Hf3TiBi2P2 (P3m1, #156) / DFT-r2SCAN / ΔE_hull 16 meV/atom / cohesive energy Ec 5.28 eV per atom / density of states at the Fermi energy 0.26 per eV per atom / γ_bare 4.88 mJ/(mol K²) / crystal density 10.69 g/cm³ / formation enthalpy with spin-orbit coupling -0.886 eV per atom
Sc2OsTl (P4/mmm) / DFT-r2SCAN / ΔE_hull 0.0 meV/atom / cohesive energy Ec 5.06 eV per atom / density of states at the Fermi energy 0.31 per eV per atom / γ_bare 2.88 mJ/(mol K²) / crystal density 10.19 g/cm³ / formation enthalpy with spin-orbit coupling -0.506 eV per atom
Cu3GaCr8Se16 (R3m, #160) / DFT-r2SCAN / ΔE_hull 2 meV/atom / cohesive energy Ec 3.71 eV per atom / density of states at the Fermi energy 0.31 per eV per atom / γ_bare 20.4 mJ/(mol K²) / crystal density 5.67 g/cm³
La3RuPd2 (P4/mmm, #123) / DFT-r2SCAN / ΔE_hull 59 meV/atom / cohesive energy Ec 4.97 eV per atom / density of states at the Fermi energy 0.48 per eV per atom / γ_bare 6.78 mJ/(mol K²) / crystal density 8.47 g/cm³
GdCBr (C2/m, #12) / r2SCAN+rVV10 / ΔE_hull 0.0 meV/atom / cohesive energy Ec 5.76 eV per atom / density of states at the Fermi energy 0.28 per eV per atom / γ_bare 1.98 mJ/(mol K²) / crystal density 6.25 g/cm³
La3PtSi2 (Pnma) / DFT-r2SCAN / ΔE_hull 21 meV/atom / cohesive energy Ec 5.42 eV per atom / density of states at the Fermi energy 0.46 per eV per atom / γ_bare 6.54 mJ/(mol K²) / crystal density 6.88 g/cm³ / formation enthalpy with spin-orbit coupling -0.947 eV per atom
Ni3Pa(BO3)4 (C2) / r2SCAN+U / ΔE_hull 86 meV/atom / density of states at the Fermi energy 0.10 per eV per atom / γ_bare 4.8 mJ/(mol K²) / crystal density 5.39 g/cm³ / formation enthalpy with spin-orbit coupling -2.324 eV per atom
Y4Ir3 (R-3m, #166) / DFT-r2SCAN / ΔE_hull 0.0 meV/atom / cohesive energy Ec 6.27 eV per atom / density of states at the Fermi energy 0.45 per eV per atom / γ_bare 7.42 mJ/(mol K²) / crystal density 9.86 g/cm³ / formation enthalpy with spin-orbit coupling -0.834 eV per atom
Pd9CuAu2 (P4/mmm, #123) / DFT-r2SCAN / ΔE_hull 1 meV/atom / cohesive energy Ec 4.03 eV per atom / density of states at the Fermi energy 1.21 per eV per atom / γ_bare 34.1 mJ/(mol K²) / crystal density 12.98 g/cm³ / formation enthalpy with spin-orbit coupling -0.062 eV per atom
La2IrZn16 (R3m, #160) / DFT-r2SCAN / ΔE_hull 10 meV/atom / cohesive energy Ec 2.35 eV per atom / density of states at the Fermi energy 0.42 per eV per atom / γ_bare 18.6 mJ/(mol K²) / crystal density 8.16 g/cm³ / formation enthalpy with spin-orbit coupling -0.316 eV per atom
La6MgZn3 (P2_1/m, #11) / DFT-r2SCAN / ΔE_hull 33 meV/atom / cohesive energy Ec 3.18 eV per atom / density of states at the Fermi energy 0.94 per eV per atom / γ_bare 22.1 mJ/(mol K²) / crystal density 6.03 g/cm³
SrCaPtAg (Amm2, #38) / DFT-r2SCAN / ΔE_hull 47 meV/atom / cohesive energy Ec 3.72 eV per atom / density of states at the Fermi energy 0.38 per eV per atom / γ_bare 3.60 mJ/(mol K²) / crystal density 6.75 g/cm³ / formation enthalpy with spin-orbit coupling -0.580 eV per atom
Hf3TaMn3Fe5 (P3m1, #156) / DFT-r2SCAN / ΔE_hull 61 meV/atom / cohesive energy Ec 5.15 eV per atom / density of states at the Fermi energy 0.50 per eV per atom / γ_bare 14.2 mJ/(mol K²) / crystal density 11.14 g/cm³ / formation enthalpy with spin-orbit coupling -0.149 eV per atom
Cr4GaGeC2 (P-6m2) / DFT-r2SCAN / ΔE_hull 3 meV/atom / cohesive energy Ec 4.56 eV per atom / density of states at the Fermi energy 0.53 per eV per atom / γ_bare 10.00 mJ/(mol K²) / crystal density 6.54 g/cm³
Nb3Au (P4/mmm, #123) / DFT-r2SCAN / ΔE_hull 45 meV/atom / cohesive energy Ec 5.77 eV per atom / density of states at the Fermi energy 0.83 per eV per atom / γ_bare 7.84 mJ/(mol K²) / crystal density 11.08 g/cm³ / formation enthalpy with spin-orbit coupling -0.112 eV per atom [experimental value: Nb3Au (A15, Pm-3n): Sommerfeld coefficient 22.84 mJ/(mol K²)]
TaNbRuRh (I-4m2, #119) / DFT-r2SCAN / ΔE_hull 99 meV/atom / cohesive energy Ec 6.88 eV per atom / density of states at the Fermi energy 1.03 per eV per atom / γ_bare 9.76 mJ/(mol K²) / crystal density 12.62 g/cm³ / formation enthalpy with spin-orbit coupling -0.351 eV per atom
V6NiRu (Pm-3, #200) / DFT-r2SCAN / ΔE_hull 24 meV/atom / cohesive energy Ec 5.10 eV per atom / density of states at the Fermi energy 0.69 per eV per atom / γ_bare 12.96 mJ/(mol K²) / crystal density 7.47 g/cm³
Mn6O5F7 (P1) / r2SCAN+U / ΔE_hull 43 meV/atom / density of states at the Fermi energy 0.09 per eV per atom / γ_bare 3.8 mJ/(mol K²) / crystal density 4.48 g/cm³
ScPd2Sb (I4/mmm) / DFT-r2SCAN / ΔE_hull 91 meV/atom / cohesive energy Ec 4.56 eV per atom / density of states at the Fermi energy 0.19 per eV per atom / γ_bare 1.80 mJ/(mol K²) / crystal density 8.90 g/cm³ / formation enthalpy with spin-orbit coupling -0.856 eV per atom
Y2Pd2Cu (Immm, #71) / DFT-r2SCAN / ΔE_hull 55 meV/atom / cohesive energy Ec 4.76 eV per atom / density of states at the Fermi energy 0.49 per eV per atom / γ_bare 5.80 mJ/(mol K²) / crystal density 7.49 g/cm³
Mg6GaO8 (Fm-3m) / DFT-r2SCAN / ΔE_hull 106 meV/atom / cohesive energy Ec 5.02 eV per atom / density of states at the Fermi energy 0.27 per eV per atom / γ_bare 9.4 mJ/(mol K²) / crystal density 3.85 g/cm³
Zr9Mo4Ir (P6_3/mmc, #194) / DFT-r2SCAN / ΔE_hull 19 meV/atom / cohesive energy Ec 5.98 eV per atom / density of states at the Fermi energy 0.91 per eV per atom / γ_bare 30.0 mJ/(mol K²) / crystal density 8.04 g/cm³ / formation enthalpy with spin-orbit coupling -0.201 eV per atom
Ca2Pd3InGa4 (P-4m2, #115) / DFT-r2SCAN / ΔE_hull 53 meV/atom / cohesive energy Ec 3.68 eV per atom / density of states at the Fermi energy 0.46 per eV per atom / γ_bare 10.9 mJ/(mol K²) / crystal density 6.69 g/cm³
NbB3 (C2/c) / DFT-r2SCAN / ΔE_hull 94 meV/atom / cohesive energy Ec 6.77 eV per atom / density of states at the Fermi energy 0.21 per eV per atom / γ_bare 2.04 mJ/(mol K²) / crystal density 6.02 g/cm³